Simulation summary

Q: What does PBEsol+SOC give for Ba3CoN2O [P4/mmm] (remark: other calculations of this phase find no net moment)?
A: The magnetic moment is 1.56 μB/formula unit.

Task: estimate the r2SCAN result for ZrVS2Se2 [P-6m2] (remark: another spin order may be lower).
Answer: magnetic moment 1.09 μB/formula unit

Task: estimate the r2SCAN result for Rb2CdGeTe4 [#121].
Answer: magnetic moment 0.00 μB/formula unit

Q: What does PBEsol+U give for LiMnNbO4 [P4322] (remark: another spin order may be lower)?
A: The magnetic moment is 5.00 μB/formula unit.

Q: What does HSEsol give for chromium monosulfide (CrS) [#194] (remark: not the ground state)?
A: The magnetic moment is 4.0 μB/formula unit.

Task: estimate the r2SCAN result for Mg2Be9Si2 [#140].
Answer: magnetic moment 0.00 μB/formula unit

Q: What does r²SCAN+U give for CsCoAlF6 [#12]?
A: The magnetic moment is 0.00 μB/formula unit.

Q: What does r2SCAN give for PmAg3Te3 [#148] (remark: 4f moments left out)?
A: The magnetic moment is 0.00 μB/formula unit.

Task: estimate the r2SCAN result for BaCd4Ge2 [P42/mnm].
Answer: magnetic moment 0.00 μB/formula unit

Q: What does PBE give for Na4SnSb3 [#25]?
A: The magnetic moment is 0.00 μB/formula unit.

Task: estimate the r²SCAN+rVV10 result for IrSi2 [#123].
Answer: magnetic moment 0.4 μB/formula unit

Task: estimate the r2SCAN result for Eu3Gd(PO4)4 [#8].
Answer: magnetic moment 25.00 μB/formula unit

Q: What does r2SCAN give for Ba2RuO6 [#44] (remark: the magnetic order is undecided)?
A: The magnetic moment is 2.00 μB/formula unit.

Q: What does r2SCAN give for CdGeO3 [R32]?
A: The magnetic moment is 0.00 μB/formula unit.

Task: estimate the HSE03 result for Li2VTe2 [#115] (remark: another spin order may be lower).
Answer: magnetic moment 3.0 μB/formula unit

Task: estimate the r2SCAN result for Sc3AlN [#221].
Answer: magnetic moment 0.00 μB/formula unit

Task: estimate the r2SCAN result for Ta2Ru3Cd4 [#139].
Answer: magnetic moment 0.00 μB/formula unit

Q: What does r2SCAN give for Fe3Pb2Ge [#187] (remark: another spin order may be lower)?
A: The magnetic moment is 7.09 μB/formula unit.

Task: estimate the B3LYP result for zinc-blende CdTe [F-43m].
Answer: magnetic moment 0.00 μB/formula unit

Q: What does r2SCAN give for SrSmAlO4 [#107] (remark: 4f moments left out)?
A: The magnetic moment is 0.00 μB/formula unit.

Q: What does HSE12s give for terbium sesquioxide (Tb2O3) [#164] (remark: other calculations of this phase find no net moment)?
A: The magnetic moment is 12.0 μB/formula unit.

Task: estimate the r²SCANh result for BaBi2O6 [#162].
Answer: magnetic moment 0.00 μB/formula unit

Q: What does HSE06 give for Ag2InAlO4 [#164]?
A: The magnetic moment is 0.00 μB/formula unit.

Task: estimate the r2SCAN result for Fe3Ni24Ge5 [#221].
Answer: magnetic moment 19.13 μB/formula unit